MgSb5Zr3 [P63/mcm, No. 193] by r2SCAN => unit cell volume 419.4 Å³, number of formula units Z 2, volume per atom 23.30 Å³
CdPb3S2SeTe [I4mm, No. 107] by r2SCAN => unit cell volume (Z = 4) 916.4 Å³
Al2Co3Mo3 [R32, No. 155] by r²SCAN+rVV10 => unit cell volume (hexagonal axes, 24 atoms) 315.4 Å³
Fr4O10Pa3 [I4/mmm, No. 139] by r2SCAN => cell volume V 666.7 Å³, number of atoms in the cell 34, volume per atom 19.61 Å³
Hf3Rh6TiY2 [I4mm, No. 107] by r2SCAN => volume of the unit cell 427.8 Å³, number of atoms in the cell 24
Ba6BiPt3 [P21/m, No. 11] by r2SCAN => conventional cell volume (20 atoms) 780.0 Å³, volume per atom 39.00 Å³
AsInSeZn [Pmn21, No. 31] by HSE06 => volume of the conventional unit cell (Z = 2) 207.0 Å³
LuNaO2 [R-3m, No. 166] by r2SCAN => unit cell volume (hexagonal axes, 12 atoms) 156.7 Å³, volume per atom 13.06 Å³
Ta2CrMn2Co [C2/m] by vdW-DF-cx => unit-cell volume 153.1 Å³, number of formula units Z 2
AlTi3Zn2 [P4/mmm, No. 123] by HSE06 => unit cell volume (6 atoms) 93.55 Å³
half-Heusler BiLuPt [F-43m, No. 216] by MACE-MPA-0 (machine-learned potential) => conventional cell volume (12 atoms) 292.9 Å³
CdCu2SnTe4 [Fmm2, No. 42] by PBEsol => volume of the unit cell (32 atoms) 939.2 Å³
Y4TiSb5 [P-3m1] by r²SCAN+rVV10 => unit cell volume (Z = 1) 282.7 Å³
Sn3Ge2 [Cm] by PET-OMat-S (machine-learned potential) => cell volume 627.5 Å³, number of formula units Z 4
BeCl3Cs [C2/m, No. 12] by r2SCAN => unit-cell volume 577.4 Å³, number of atoms in the cell 20
Mg3O5Sr2 [C2/m, No. 12] by r2SCAN => unit cell volume (Z = 2) 251.6 Å³, volume per atom 12.58 Å³
CoCuSrZn [R3m, No. 160] by HSE06 => volume of the unit cell (hexagonal axes, 12 atoms) 265.2 Å³
B20 cobalt monosilicide [P213, No. 198] by r2SCAN => cell volume 84.20 Å³, number of formula units Z 4, volume per atom 10.53 Å³
Ba3In2O6 [I4/mmm] by r2SCAN => volume of the conventional unit cell (22 atoms) 382.5 Å³
T′-Nd2CuO4 [I4/mmm] by optB88-vdW => conventional cell volume 193.5 Å³, number of atoms in the cell 14
Fe2Si2Y [I4/mmm, No. 139] by r2SCAN => volume of the unit cell 156.0 Å³, number of formula units Z 2, volume per atom 15.60 Å³
Al2AsBi3Ga2 [P3m1, No. 156] by PET-OMat-S (machine-learned potential) => unit-cell volume 249.5 Å³, number of atoms in the cell 8, volume per atom 31.19 Å³
beta-quartz germanium dioxide by PBE => unit-cell volume 151.7 Å³, number of formula units Z 3
barium zinc tungstate [Fm-3m, No. 225] by r2SCAN => unit cell volume (Z = 4) 538.9 Å³, volume per atom 13.47 Å³
S2SeTl2 [Cmc21, No. 36] by r²SCAN+rVV10 => unit cell volume (20 atoms) 537.4 Å³
I4InSn [Pm, No. 6] by r2SCAN => conventional cell volume 580.3 Å³, number of formula units Z 2, volume per atom 48.36 Å³
Ba2OS3Ti [Immm, No. 71] by PBEsol => cell volume V (Z = 2) 305.0 Å³
Rh2Sr [Fd-3m, No. 227] by r2SCAN => unit cell volume 455.5 Å³, number of atoms in the cell 24
Ga3InS4 [P3m1, No. 156] by LDA => volume of the conventional unit cell 173.8 Å³, number of formula units Z 1, volume per atom 21.72 Å³
Os2N [P63/mmc] by TM => cell volume V 67.57 Å³, number of formula units Z 2, volume per atom 11.26 Å³
As4Si11 [F-43m, No. 216] by r2SCAN => cell volume V (60 atoms) 1257 Å³
PtSi2Ti2 [Immm, No. 71] by PET-OMat-S (machine-learned potential) => cell volume V (10 atoms) 151.1 Å³, volume per atom 15.11 Å³